DFT results

crystal  symmetry  method  remark  Debye mean of the sound speeds [km/s]  highest sound speed in any direction [km/s]  lowest sound speed in any direction [km/s]  acoustic impedance of a polycrystal [MRayl]  least lattice thermal conductivity at 300 K by Cahill's model [W/(m K)]
PdPt2S6  P3m1  r2SCAN+rVV10  -  2.08  5.20  1.56  24.3  0.58
Ba4GeTe2  I-42d  r²SCAN  -  1.94  3.38  1.47  15.8  0.31
ThNiPN  P4/nmm  r²SCAN  metallic, and in good metals electrons carry most of the heat  2.76  5.38  2.16  39.7  0.77
NaCaAs  F-43m  r²SCAN  -  3.25  5.12  2.81  13.8  0.62
RbPaS3  Pm-3m  r²SCAN  -  2.88  5.74  2.10  23.0  0.57
Li2HgPb  Fm-3m  r2SCAN+rVV10  metallic, and in good metals electrons carry most of the heat  1.44  3.01  0.82  24.0  0.40
Ti5ZnBi3  P6_3/mcm  r2SCAN+rVV10  metallic, and in good metals electrons carry most of the heat  3.00  5.07  2.58  43.3  0.74